DFT results

r2SCAN predicts that orthorhombic CSiO4 in C222_1, orthorhombic has a cell volume V (24 atoms) of 241.3 Å³.
PET-OMAD-S+D3(BJ) (machine-learned potential) predicts that WSnO4 in Pnna has a cell volume V (Z = 4) of 316.5 Å³.
PBEsol predicts that Heusler CeAu2In has a cell volume V (Z = 4) of 343.0 Å³ and a volume per atom of 21.44 Å³.
r2SCAN gives Cu2MgGeO4 in P2/c a cell volume V of 174.2 Å³ and a number of formula units Z of 2.
TM predicts that tetragonal K2MgSnS4 in I-42m, tetragonal has a cell volume V (Z = 2) of 385.0 Å³.
r²SCAN+D4 gives rocksalt NdN a cell volume V (Z = 4) of 136.2 Å³ and a volume per atom of 17.02 Å³.
BEEF-vdW predicts that orthorhombic CaLaCuS3 in Cmcm, orthorhombic has a cell volume V of 552.8 Å³ and a number of formula units Z of 4.
r2SCAN gives Ti2MnPdPt2Al2 in P-4m2 a cell volume V (Z = 1) of 118.2 Å³ and a volume per atom of 14.77 Å³.